Crystal & Space group & System & Theory & Result & measured \\
\hline
delafossite AgInO2 & No. 166 & +1% biaxial strain parallel to (0001), zero out-of-plane strain & PET-MAD-S 1.6+D3(BJ) (machine-learned potential) & strain-induced change in total energy 2.201 meV/atom; avg. in-plane stress (+ = tension) 2.358 GPa & - \\
PbS & No. 62 & - & derived from perturbation theory for the dielectric response (r2SCAN) & in-plane birefringence 0.119 & - \\
F3Rb & No. 166 & - & HSE06 & calculated minimum vertical gap between the valence and conduction bands 4.28 eV & - \\
AlB2 & No. 191 & - & r²SCAN & intrinsic resistivity at 300 K 4.0 uOhm cm & - \\
Bi2SSb2Te2 & No. 166 & - & rev-vdW-DF2 & cell volume per atom 31.5 Å³ per atom & - \\
rock salt BrK & - & - & PBEsol & Voigt–Reuss–Hill shear modulus 8.16 GPa; VRH-averaged elastic modulus E 20.82 GPa; c11 36.81 GPa; c12 4.81 GPa; c44 5.01 GPa & shear modulus = 7.8 GPa (polycrystal, 298 K), Young's modulus = 27.4 GPa, C11 = 34.6 GPa (rock-salt, single crystal, 293 K), C12 = 5.8 GPa (cubic, single crystal, 298 K), C44 = 5.1 GPa (cubic, single crystal, 298 K) \\
CoGa & No. 221 & fixed RuGa cell & PBEsol & net spin moment 0.10 μB/atom & - \\
N2SY2Zn & No. 160 & - & r²SCAN & net spin moment 0.00 μB/atom & - \\